Simulation summary

| Crystal | Symmetry | Theory | Remark | Magnetic moment per formula unit [μB] |
|---|---|---|---|---|
| KCuF4 | I4/mcm | HSE06+D3 | - | 0.00 |
| Ba2IrBiO6 | P-1, triclinic | DFT (LDA) | other calculations of this phase find no net moment | 1.87 |
| Mn2IrCo2PdAl2 | P-4m2, tetragonal | DFT (PBEsol) | - | 8.99 |
| NaRuPb2O6 | R3, rhombohedral | DFT (PBEsol) | another spin order may be lower | 1.03 |
| Cu(N2)(AsF6) | P212121, orthorhombic | r2SCAN+rVV10 | - | 0.00 |
| Hf2Ge2AsTe | P4mm, tetragonal | DFT (r2SCAN) | - | 0.00 |
| CuGa2Al2 | I4/mmm, tetragonal | vdW-DF-cx | - | 0.00 |
| Ta4RuC3 | R-3m | DFT (PBE) | - | 0.00 |
| Co2AgPd | P2/m, monoclinic | DFT (PBEsol) | another spin order may be lower | 3.80 |
| Y2Ni | C2/m, monoclinic | DFT (r2SCAN) | the magnetic order is undecided | 0.54 |
| CrUO6 | Ama2, orthorhombic | r2SCAN+U | - | 0.00 |
| LiBaCl3 | R-3c, rhombohedral | DFT (r2SCAN) | - | 0.00 |
| TaMoIr2Co4 | Cmmm, orthorhombic | v2-sregTM | another spin order may be lower | 1.80 |
| Sr2LaI7 | P21/m, monoclinic | r2SCAN+rVV10 | - | 0.00 |
| Hf2MnCo5B2 | P4/mbm, tetragonal | DFT (r2SCAN) | the magnetic order is undecided | 5.49 |
| LuMn2Al5 | I4/mmm, tetragonal | DFT (PBEsol) | - | 0.00 |